Simulation summary

DFT-PBEsol predicts that NaLiWO$_4$ in R3 (remark: doubtful: the cell isn't fully relaxed) has a mean electronic relative permittivity of 2.555, a long-wavelength refractive index (mean over directions) of 1.598 and a birefringence (extraordinary less ordinary index) of 0.004.
DFT-PBEsol gives NaScBi$_2$O$_6$ in R3 (+1.5% biaxial strain in the (0001) plane) (remark: doubtful) a mean electronic relative permittivity of 7.187 and a long-wavelength refractive index (mean over directions) of 2.681.
DFT-PBEsol gives CsRbCdZnF$_6$ in F$\bar{4}$3m a mean electronic relative permittivity of 2.667, a long-wavelength refractive index (mean over directions) of 1.633 and a birefringence (extraordinary less ordinary index) of 0.000.
r²SCAN+D4 predicts that pyroxene-type BiGaO$_3$ (+2.4% uniaxial strain along [001]) has a mean electronic relative permittivity of 4.749 and a long-wavelength refractive index (mean over directions) of 2.179.
DFT-PBEsol predicts that ScInO3 in Pna21 has a mean electronic relative permittivity of 5.075 and a long-wavelength refractive index (mean over directions) of 2.253.
DFT (r2SCAN) predicts that YTlGeCl$_6$ in P312 has a mean electronic relative permittivity of 3.368, a long-wavelength refractive index (mean over directions) of 1.835 and a birefringence (extraordinary less ordinary index) of -0.093.
DFT (r2SCAN) predicts that Sn$_2$O$_3$ in R$\bar{3}$ has a mean electronic relative permittivity of 4.097, a long-wavelength refractive index (mean over directions) of 2.024 and a birefringence (extraordinary less ordinary index) of -0.094.
DFT (r2SCAN) predicts that MgGa$_2$HfO$_6$ in R3 has a mean electronic relative permittivity of 3.936, a long-wavelength refractive index (mean over directions) of 1.984 and a birefringence (extraordinary less ordinary index) of -0.044.
DFT-PBEsol predicts that K$_2$SrSnTe$_4$ in I$\bar{4}$2m (+0.75% uniaxial strain along [100]) (remark: doubtful) has a mean electronic relative permittivity of 7.335 and a long-wavelength refractive index (mean over directions) of 2.708.
DFT-PBEsol predicts that Cs$_2$LiAg$_3$F$_6$ in C2 (remark: doubtful) has a mean electronic relative permittivity of 3.117 and a long-wavelength refractive index (mean over directions) of 1.766.
DFT-PBEsol gives Ag$_2$InBSe$_4$ in I$\bar{4}$ (remark: doubtful) a mean electronic relative permittivity of 10.47 and a long-wavelength refractive index (mean over directions) of 3.236.
DFT (r2SCAN) predicts that NaCl-type TlBr has a mean electronic relative permittivity of 4.519, a long-wavelength refractive index (mean over directions) of 2.126 and a birefringence (extraordinary less ordinary index) of 0.000. In the lab, TlBr (Pm-3m) shows an electronic permittivity of 5.4 (square of refractive index) and a refractive index of 2.371.